Li2PbO3 in C2/c, holes; r²SCAN with spin–orbit coupling; highest power factor over relaxation time (300 K): 36 ×10¹⁰ W/(m K² s)
In3Ga4Sn in Pmmn; r2SCAN; permittivity at 633 nm (ε1): -40; permittivity at 633 nm (ε2): 26
AgMoO2(PO4) in P2_1/c, Cl substituting for O, Wyckoff position 4e at (0.04, 0.16, 0.76); HSE06; transition level above valence band (+1/0): 1.59 eV; transition level below conduction band (+1/0): 1.77 eV
Ba3Sn2O7 in Cmmm, mobile electrons; r²SCAN with spin–orbit coupling; highest power factor over relaxation time (300 K): 2.4 ×10¹⁰ W/(m K² s); highest power factor over relaxation time (600 K): 6.5 ×10¹⁰ W/(m K² s); highest power factor over relaxation time (900 K): 11 ×10¹⁰ W/(m K² s)